DFT results

1. HgBeTe2 in I-42d, #122: HSE06 + spin-orbit coupling undoped Seebeck coefficient (900 K) -171 μV/K
2. Hf3B4 in Immm: DFT-r2SCAN vibrational free energy (50 K) 73 meV/atom, vibrational free energy (100 K) 71 meV/atom, vibrational free energy (200 K) 63 meV/atom, vibrational free energy (298 K) 47 meV/atom, vibrational free energy (600 K) -34 meV/atom, vibrational free energy (1000 K) -197 meV/atom
3. LuCu6O8 in Fm-3m, #225: DFT-HSE06 density of states within about 0.4 eV of the Fermi level 0.328 states/eV per atom, shear modulus (Hill average) 44.28 GPa, Young's modulus (Hill average) 120.4 GPa, elastic constant C11 198.0 GPa, elastic constant C12 116.0 GPa, elastic constant C44 46.62 GPa
4. K6NiCl8 in Fm-3m, #225: DFT-HSE06 sizes of the largest moments within atomic spheres (Ni) 1.72 μB